Simulation summary

YSbO₄ in I4₁/a by AM05 → electron effective mass m* 0.40 m₀
Ti4Mn in I4/m by r2SCAN → worst-axis ρ_0λ 16.8 ×10⁻¹⁶ Ω m²
Mg₃BN₃ in P4/mmm, Mgᵢ, optimal growth conditions for forming the defect by r²SCAN with HSE06 band edges (remark: further charges may be stable) → formation energy (E_F = E_g/2) 3.63 eV
CsCrUO₆ in P2₁/c by r²SCAN+U → zz component of the Cs electric-field-gradient tensor in its principal axis system -5.93 ×10²¹ V/m², cesium electric field gradient (EFG) asymmetry parameter 0.54, abs(C_Q) for Cs 0.492 MHz, position of the highest-frequency peak in the cesium NQR spectrum 0.102 MHz, zz component of the Cr electric-field-gradient tensor in its principal axis system 10.6 ×10²¹ V/m², chromium electric field gradient (EFG) asymmetry parameter 0.08
V₈Ga₂C₃N₃ in P-3m1 by r2SCAN → PDOS(E_F) of vanadium 3d orbitals per eV per atom of V 0.84, PDOS(E_F) of gallium 4s orbitals per eV per atom of Ga 0.008, PDOS(E_F) of gallium 4p orbitals per eV per atom of Ga 0.078, PDOS(E_F) of carbon 2p orbitals per eV per atom of C 0.027, PDOS(E_F) of nitrogen 2p orbitals per eV per atom of N 0.15
HfPt₂S₂Se₄ in Cm by BEEF-vdW (remark: doubtful: it relaxed to a cell whose proportions differ from the given one's by over 8%) → electron effective mass m* 0.53 m₀
NaTa3O8 in Ibam, interstitial O, in the growth that favours it most by r²SCAN with HSE06 band edges → formation energy (E_F = E_g/2) 2.60 eV
Pb₃Zn₂S₅ in R-3m by rMS-RPBEl → theoretical minimum direct band gap 0.914 eV